First-principles data

Calculations on NiCoAl2 in P4/mmm with SevenNet-l3i5 (machine-learned potential) yield a cell volume V of 47.64 Å³ and a number of formula units Z of 1.

With r2SCAN+D4, we obtain for In$_5$As$_2$Sb$_3$ in #44 a cell volume V of 641.1 Å³, a number of formula units Z of 2 and a volume per atom of 32.05 Å³.

With SevenNet-0 (machine-learned potential), we obtain for Ca$_3$ScCu$_4$ in #123 a cell volume V (Z = 1) of 167.3 Å³ and a volume per atom of 20.91 Å³.

With r²SCAN, we obtain for MgCuP in P63/mmc a cell volume V of 92.82 Å³ and a number of formula units Z of 2.

With PET-OMAD-S (machine-learned potential), we obtain for La2CdPb in Amm2 a cell volume V of 253.7 Å³ and a number of atoms in the cell of 8.

Calculations on Ti$_5$Fe$_4$Au in #123 with r2SCAN+rVV10 yield a cell volume V of 134.0 Å³ and a number of formula units Z of 1.

With r2SCAN+U, we obtain for Tl2HgUBr6 in P1 a cell volume V (10 atoms) of 417.0 Å³.

With r2SCAN+rVV10, we obtain for delta-ammonium bromide a cell volume V of 63.30 Å³ and a number of formula units Z of 1.